Calculated properties

ordered Cd0.125Hg0.875Te [No. 12] (at 2 GPa) was studied in GGA-PBEsol, where its longest distance from Hg to its first shell of neighbours equals 3.005 Å and its change in volume equals -3.083 %.